DFT results

Heusler ScPd2Al / r²SCAN / plasma frequency: 5.97 eV / rms Fermi velocity: 6.85 ×10⁵ m/s / resistivity times mean free path: 9.63 ×10⁻¹⁶ Ω m²
ZrNiPtAl in F-43m, #216 / r²SCAN / plasma frequency: 4.65 eV / rms Fermi velocity: 4.42 ×10⁵ m/s / resistivity times mean free path: 10.3 ×10⁻¹⁶ Ω m²
Pd2CuZn5 in I4/mmm, #139 / r²SCAN / plasma frequency: 7.97 eV / rms Fermi velocity: 10.8 ×10⁵ m/s / resistivity times mean free path: 8.61 ×10⁻¹⁶ Ω m² / lowest plasma frequency: 7.90 eV / highest plasma frequency: 8.00 eV / resistivity times mean free path along best axis: 8.34 ×10⁻¹⁶ Ω m²
Sr2PdGaN in P21/m / r²SCAN / plasma frequency: 2.71 eV / rms Fermi velocity: 4.82 ×10⁵ m/s / resistivity times mean free path: 35.4 ×10⁻¹⁶ Ω m² / lowest plasma frequency: 1.65 eV / highest plasma frequency: 4.06 eV / resistivity times mean free path along best axis: 18.4 ×10⁻¹⁶ Ω m²
La5PtGa2 in Pbam / r²SCAN / plasma frequency: 2.10 eV / rms Fermi velocity: 2.12 ×10⁵ m/s / resistivity times mean free path: 25.6 ×10⁻¹⁶ Ω m² / lowest plasma frequency: 1.83 eV / highest plasma frequency: 2.41 eV / resistivity times mean free path along best axis: 18.9 ×10⁻¹⁶ Ω m²
Sc4MgIr5 in P4/mmm, #123 / r²SCAN / plasma frequency: 5.12 eV / rms Fermi velocity: 8.30 ×10⁵ m/s / resistivity times mean free path: 16.6 ×10⁻¹⁶ Ω m² / lowest plasma frequency: 5.08 eV / highest plasma frequency: 5.22 eV / resistivity times mean free path along best axis: 15.0 ×10⁻¹⁶ Ω m²
Sc3NiZn2 in P4/mmm, #123 / r²SCAN / plasma frequency: 4.76 eV / rms Fermi velocity: 4.73 ×10⁵ m/s / resistivity times mean free path: 10.7 ×10⁻¹⁶ Ω m² / lowest plasma frequency: 4.40 eV / highest plasma frequency: 4.93 eV / resistivity times mean free path along best axis: 10.1 ×10⁻¹⁶ Ω m²
La2Pd4Pt2Si in I4/mmm, #139 / r²SCAN / plasma frequency: 2.46 eV / rms Fermi velocity: 3.39 ×10⁵ m/s / resistivity times mean free path: 32.6 ×10⁻¹⁶ Ω m² / lowest plasma frequency: 2.10 eV / highest plasma frequency: 3.05 eV / resistivity times mean free path along best axis: 23.1 ×10⁻¹⁶ Ω m²
SrCaLa2Ir in P4/mmm, #123 / r²SCAN / plasma frequency: 2.53 eV / rms Fermi velocity: 3.91 ×10⁵ m/s / resistivity times mean free path: 31.9 ×10⁻¹⁶ Ω m² / lowest plasma frequency: 2.15 eV / highest plasma frequency: 2.70 eV / resistivity times mean free path along best axis: 28.4 ×10⁻¹⁶ Ω m²
Ti5Nb3 in Pmm2 / r²SCAN / plasma frequency: 3.92 eV / rms Fermi velocity: 3.01 ×10⁵ m/s / resistivity times mean free path: 10.2 ×10⁻¹⁶ Ω m² / lowest plasma frequency: 2.33 eV / highest plasma frequency: 4.62 eV / resistivity times mean free path along best axis: 7.54 ×10⁻¹⁶ Ω m²
CaFeIrP2 in I-4m2 / r²SCAN / plasma frequency: 2.49 eV / rms Fermi velocity: 2.58 ×10⁵ m/s / resistivity times mean free path: 22.1 ×10⁻¹⁶ Ω m² / lowest plasma frequency: 2.27 eV / highest plasma frequency: 2.89 eV / resistivity times mean free path along best axis: 18.2 ×10⁻¹⁶ Ω m²
YPd2Pt3 in P6/mmm, #191 / r²SCAN / plasma frequency: 4.93 eV / rms Fermi velocity: 4.75 ×10⁵ m/s / resistivity times mean free path: 10.5 ×10⁻¹⁶ Ω m² / lowest plasma frequency: 4.58 eV / highest plasma frequency: 5.55 eV / resistivity times mean free path along best axis: 7.52 ×10⁻¹⁶ Ω m²
CuGa2Al in P21/m / r²SCAN / plasma frequency: 7.94 eV / rms Fermi velocity: 12.0 ×10⁵ m/s / resistivity times mean free path: 9.94 ×10⁻¹⁶ Ω m² / lowest plasma frequency: 5.73 eV / highest plasma frequency: 9.06 eV / resistivity times mean free path along best axis: 8.02 ×10⁻¹⁶ Ω m²
CaZr3N4 in P6_3/mmc, #194 / r²SCAN / plasma frequency: 4.37 eV / rms Fermi velocity: 6.46 ×10⁵ m/s / resistivity times mean free path: 17.3 ×10⁻¹⁶ Ω m² / lowest plasma frequency: 3.42 eV / highest plasma frequency: 4.78 eV / resistivity times mean free path along best axis: 14.6 ×10⁻¹⁶ Ω m²
Ba3Zn in Cmcm, #63 / r²SCAN+rVV10 / plasma frequency: 1.73 eV / rms Fermi velocity: 2.74 ×10⁵ m/s / resistivity times mean free path: 49.1 ×10⁻¹⁶ Ω m² / lowest plasma frequency: 1.33 eV / highest plasma frequency: 2.01 eV / resistivity times mean free path along best axis: 39.4 ×10⁻¹⁶ Ω m²
CrFe4Ir in F-43m, #216 / r²SCAN / plasma frequency: 3.85 eV / rms Fermi velocity: 3.92 ×10⁵ m/s / resistivity times mean free path: 13.6 ×10⁻¹⁶ Ω m² / spin polarisation of current: -4 %
Pr2Ni12As7 in P-6, #174 / r²SCAN / plasma frequency: 2.08 eV / rms Fermi velocity: 2.36 ×10⁵ m/s / resistivity times mean free path: 29.0 ×10⁻¹⁶ Ω m² / lowest plasma frequency: 1.44 eV / highest plasma frequency: 2.98 eV / resistivity times mean free path along best axis: 14.8 ×10⁻¹⁶ Ω m²
Ba4HfIr3O12 in R-3m, #166 / r²SCAN / plasma frequency: 0.95 eV / rms Fermi velocity: 1.26 ×10⁵ m/s / resistivity times mean free path: 71.9 ×10⁻¹⁶ Ω m² / lowest plasma frequency: 0.86 eV / highest plasma frequency: 1.11 eV / resistivity times mean free path along best axis: 57.8 ×10⁻¹⁶ Ω m²
Sr2ScTeO6 in R-3, #148 / r²SCAN / plasma frequency: 2.35 eV / rms Fermi velocity: 3.07 ×10⁵ m/s / resistivity times mean free path: 27.8 ×10⁻¹⁶ Ω m² / lowest plasma frequency: 2.31 eV / highest plasma frequency: 2.37 eV / resistivity times mean free path along best axis: 27.7 ×10⁻¹⁶ Ω m²
Ca2Pd7GaP3 in I-4m2, #119 / r²SCAN / plasma frequency: 3.53 eV / rms Fermi velocity: 4.36 ×10⁵ m/s / resistivity times mean free path: 18.4 ×10⁻¹⁶ Ω m² / lowest plasma frequency: 1.76 eV / highest plasma frequency: 4.14 eV / resistivity times mean free path along best axis: 13.4 ×10⁻¹⁶ Ω m²
Y2Pd3AuSi4 in P-4m2 / r²SCAN / plasma frequency: 5.22 eV / rms Fermi velocity: 7.58 ×10⁵ m/s / resistivity times mean free path: 13.8 ×10⁻¹⁶ Ω m² / lowest plasma frequency: 4.24 eV / highest plasma frequency: 5.65 eV / resistivity times mean free path along best axis: 11.8 ×10⁻¹⁶ Ω m²
SrPtGe in I4_1md, #109 / r²SCAN / plasma frequency: 2.35 eV / rms Fermi velocity: 3.55 ×10⁵ m/s / resistivity times mean free path: 39.2 ×10⁻¹⁶ Ω m² / lowest plasma frequency: 2.32 eV / highest plasma frequency: 2.41 eV / resistivity times mean free path along best axis: 33.3 ×10⁻¹⁶ Ω m²
Cs5PtBi2 in R-3m, #166 / r²SCAN+rVV10 / plasma frequency: 0.42 eV / rms Fermi velocity: 0.89 ×10⁵ m/s / resistivity times mean free path: 255 ×10⁻¹⁶ Ω m² / lowest plasma frequency: 0.28 eV / highest plasma frequency: 0.48 eV / resistivity times mean free path along best axis: 204 ×10⁻¹⁶ Ω m²
LaGa2Al in Cmcm / r²SCAN / plasma frequency: 3.77 eV / rms Fermi velocity: 6.03 ×10⁵ m/s / resistivity times mean free path: 22.9 ×10⁻¹⁶ Ω m² / lowest plasma frequency: 2.88 eV / highest plasma frequency: 5.09 eV / resistivity times mean free path along best axis: 13.6 ×10⁻¹⁶ Ω m²
MgTa2Rh3 in P4/mmm, #123 / r²SCAN / plasma frequency: 4.85 eV / rms Fermi velocity: 4.40 ×10⁵ m/s / resistivity times mean free path: 10.6 ×10⁻¹⁶ Ω m² / lowest plasma frequency: 4.13 eV / highest plasma frequency: 5.18 eV / resistivity times mean free path along best axis: 9.02 ×10⁻¹⁶ Ω m²
YAg2Zn2 in C2/m, #12 / r²SCAN / plasma frequency: 5.02 eV / rms Fermi velocity: 7.39 ×10⁵ m/s / resistivity times mean free path: 15.5 ×10⁻¹⁶ Ω m² / lowest plasma frequency: 4.35 eV / highest plasma frequency: 5.84 eV / resistivity times mean free path along best axis: 12.1 ×10⁻¹⁶ Ω m²
AgGa4 in Imma, #74 / r²SCAN / plasma frequency: 8.04 eV / rms Fermi velocity: 11.1 ×10⁵ m/s / resistivity times mean free path: 8.95 ×10⁻¹⁶ Ω m² / lowest plasma frequency: 7.35 eV / highest plasma frequency: 8.77 eV / resistivity times mean free path along best axis: 8.07 ×10⁻¹⁶ Ω m²
NiPt in Pmc2_1, #26 / r²SCAN / plasma frequency: 4.27 eV / rms Fermi velocity: 3.01 ×10⁵ m/s / resistivity times mean free path: 10.5 ×10⁻¹⁶ Ω m² / lowest plasma frequency: 3.98 eV / highest plasma frequency: 4.70 eV / resistivity times mean free path along best axis: 8.91 ×10⁻¹⁶ Ω m²
Li2MnInS4 in P2/m / r²SCAN / plasma frequency: 1.90 eV / rms Fermi velocity: 3.32 ×10⁵ m/s / resistivity times mean free path: 47.2 ×10⁻¹⁶ Ω m² / lowest plasma frequency: 1.44 eV / highest plasma frequency: 2.18 eV / resistivity times mean free path along best axis: 37.0 ×10⁻¹⁶ Ω m²
YNi2Zn10 in Fmmm / r²SCAN / plasma frequency: 4.41 eV / rms Fermi velocity: 5.29 ×10⁵ m/s / resistivity times mean free path: 14.6 ×10⁻¹⁶ Ω m² / lowest plasma frequency: 4.23 eV / highest plasma frequency: 4.50 eV / resistivity times mean free path along best axis: 14.3 ×10⁻¹⁶ Ω m²
InTe2 in Cmcm, #63 / r²SCAN+rVV10 / plasma frequency: 3.49 eV / rms Fermi velocity: 7.57 ×10⁵ m/s / resistivity times mean free path: 37.4 ×10⁻¹⁶ Ω m² / lowest plasma frequency: 1.57 eV / highest plasma frequency: 5.39 eV / resistivity times mean free path along best axis: 19.7 ×10⁻¹⁶ Ω m²
ScAgAuAl in F-43m, #216 / r²SCAN / plasma frequency: 5.07 eV / rms Fermi velocity: 6.96 ×10⁵ m/s / resistivity times mean free path: 13.7 ×10⁻¹⁶ Ω m²